| Compound | Symmetry | Theory | Result |
|---|---|---|---|
| ScCoAgZn | Imm2 | PET-OMat-S (machine-learned potential) | conventional cell volume (Z = 2) 126.4 Å³ |
| ZrTe<sub>2</sub> | P-3m1 | r2SCAN+rVV10 | conventional cell volume 93.09 Å³; number of atoms in the cell 3 |
| C12H12N2Te2 | P-1 | r2SCAN+rVV10 | conventional cell volume 313.3 Å³; number of atoms in the cell 28; volume per atom 11.19 Å³ |
| CuPt<sub>3</sub>O<sub>4</sub> | Pm-3n | DFT-r2SCAN | conventional cell volume 184.6 Å³; number of atoms in the cell 16 |
| PtSbTe<sub>3</sub> | R-3m | vdW-DF2 | conventional cell volume (hexagonal axes) 975.5 Å³; number of atoms in the cell 30; volume per atom 32.52 Å³ |
| Bi<sub>2</sub>RuAlO<sub>6</sub> | R-3 | DFT-PBEsol | conventional cell volume (hexagonal axes, Z = 3) 344.1 Å³; volume per atom 11.47 Å³ |
| Rh<sub>5</sub>CuAl<sub>6</sub> | Immm | DFT-r2SCAN | conventional cell volume 316.8 Å³; number of formula units Z 2; volume per atom 13.20 Å³ |
| Y<sub>3</sub>SnSe<sub>2</sub> | C2/m | DFT-r2SCAN | conventional cell volume (24 atoms) 629.5 Å³ |
| GaAlN2O8 | C2 | DFT-PBE | conventional cell volume 265.6 Å³; number of formula units Z 2 |
| YbP | Fm-3m | B3LYP | conventional cell volume 180.2 Å³; number of atoms in the cell 8; volume per atom 22.53 Å³ |
| Au<sub>4</sub>TlPbSb<sub>2</sub> | Pm | DFT-PBEsol | conventional cell volume (Z = 1) 194.5 Å³ |
| FeNiRh<sub>3</sub>Sn | I4/mmm | DFT-r2SCAN | conventional cell volume 338.9 Å³; number of atoms in the cell 24 |
| Pd2Sb | Pnma | DFT-r2SCAN | conventional cell volume (Z = 4) 209.5 Å³; volume per atom 17.46 Å³ |
| Ni<sub>12</sub>SnSi<sub>3</sub> | P4/mmm | BEEF-vdW | conventional cell volume 183.2 Å³; number of formula units Z 1 |
| WMoGe<sub>2</sub>Si<sub>2</sub> | Amm2 | DFT-PBE | conventional cell volume 174.2 Å³; number of formula units Z 2 |
| YFe3 | R-3m | SevenNet-l3i5 (machine-learned potential) | conventional cell volume (hexagonal axes, Z = 9) 554.3 Å³ |
| Ba2B10O17 | P-1 | vdW-DF3-opt2 | conventional cell volume 615.4 Å³; number of formula units Z 2 |
| Hf3Rh5 | Pbam | DFT-r2SCAN | conventional cell volume 257.8 Å³; number of formula units Z 2; volume per atom 16.11 Å³ |
| ZnIn<sub>5</sub>O<sub>8</sub> | F-43m | r2SCAN+rVV10 | conventional cell volume 746.5 Å³; number of formula units Z 4 |
| Be<sub>3</sub>ZnTe<sub>3</sub>S | Ima2 | DFT-PBEsol | conventional cell volume 682.4 Å³; number of formula units Z 4; volume per atom 21.32 Å³ |
| Ca<sub>2</sub>NiPd | Immm | HISS | conventional cell volume 170.5 Å³; number of atoms in the cell 8 |
| TiCoGe | P6<sub>3</sub>/mmc | DFT-HSE06 | conventional cell volume 78.01 Å³; number of atoms in the cell 6; volume per atom 13.00 Å³ |
| KAlSe2 | I4/mcm | PET-MAD-S 1.6 (machine-learned potential) | conventional cell volume 418.6 Å³; number of formula units Z 4; volume per atom 26.16 Å³ |
| SrLa<sub>2</sub>NiTe<sub>5</sub> | P2<sub>1</sub>/m | DFT-r2SCAN | conventional cell volume (36 atoms) 1176 Å³ |